Calculated properties

Calculations on the copper aluminum gallium oxide Cu3AlGa2O6 (C2/m) with r2SCANh (remark: doubtful: it includes the strain energy of another functional's geometry) yield a mixing energy relative to CuGaO2 and CuAlO2 in the R-3m structure of 5.191 meV/atom.